Computed values

TiFeGe [P-62m]
functional: DFT (r2SCAN)
theoretical density: 6.93 g/cm^3
cohesive energy: 4.91 eV/atom
electronic density of states at the Fermi level N(EF): 0.51 per eV per atom

Zr3Tl4 [P4/mbm]
functional: DFT (r2SCAN)
theoretical density: 10.47 g/cm^3
E_hull (compound itself excluded from the hull): 145 meV/atom
cohesive energy: 3.62 eV/atom
electronic density of states at the Fermi level N(EF): 0.73 per eV per atom

tetragonal FeCoPt2 [P4/mmm]
functional: r2SCAN+rVV10
theoretical density: 15.52 g/cm^3
E_hull (compound itself excluded from the hull): -26 meV/atom
cohesive energy: 5.83 eV/atom
electronic density of states at the Fermi level N(EF): 0.41 per eV per atom

trigonal Zr2N2Se [P-3m1]
functional: DFT (r2SCAN)
theoretical density: 6.26 g/cm^3
E_hull (compound itself excluded from the hull): 13 meV/atom
cohesive energy: 6.58 eV/atom

orthorhombic RaSrTi2O6 [Cmc21]
functional: DFT (r2SCAN)
theoretical density: 5.82 g/cm^3
cohesive energy: 6.28 eV/atom

tetragonal ZrF2 [I4/mmm]
functional: DFT (r2SCAN)
theoretical density: 5.636 g/cm^3
mean nearest-neighbour (NN) spacing: 2.323 Å
unit cell dimension a: 3.968 Å
c-axis lattice parameter: 4.837 Å
average of the 6 shortest interatomic distances from the F site: 2.355 Å

cubic BeB2 [F-43m]
functional: DFT (r2SCAN)
theoretical density: 2.55 g/cm^3
cohesive energy: 5.40 eV/atom
experimental value: BeB2 (hexagonal, P6/mmm): density = 2.42 g/cm³ (theoretical density)

trigonal LiMgGaF6 [P-31c]
functional: DFT (PBE)
theoretical density: 3.66 g/cm^3
E_hull (compound itself excluded from the hull): 0 meV/atom
cohesive energy: 4.41 eV/atom

orthorhombic BeCO3 [Pma2]
functional: DFT (r2SCAN)
theoretical density: 2.25 g/cm^3
E_hull (compound itself excluded from the hull): 7 meV/atom
cohesive energy: 6.04 eV/atom

orthorhombic BaMn2O4 [Ama2]
functional: r2SCAN+U+rVV10
theoretical density: 5.70 g/cm^3
E_hull (compound itself excluded from the hull): 80 meV/atom

triclinic EuB2OF6 [P1]
functional: r2SCAN+rVV10
theoretical density: 4.66 g/cm^3
E_hull (compound itself excluded from the hull): 32 meV/atom
cohesive energy: 5.68 eV/atom

orthorhombic BaRuO4 [Pnma]
functional: DFT (PBEsol)
theoretical density: 5.25 g/cm^3

tetragonal SrZnSbH [P4/nmm]
functional: DFT (r2SCAN)
theoretical density: 5.33 g/cm^3
E_hull (compound itself excluded from the hull): 94 meV/atom
cohesive energy: 2.69 eV/atom
electronic density of states at the Fermi level N(EF): 0.02 per eV per atom

cubic Pb2Nd2O7 [Fd-3m]
functional: DFT (r2SCAN)
theoretical density: 8.38 g/cm^3
E_hull (compound itself excluded from the hull): -105 meV/atom

tetragonal CsBa2Cr2F11 [I4/mmm]
functional: DFT (r2SCAN)
theoretical density: 4.35 g/cm^3
cohesive energy: 4.92 eV/atom

CsCuS [Cmcm]
functional: r2SCAN+rVV10
theoretical density: 4.13 g/cm^3
cohesive energy: 3.51 eV/atom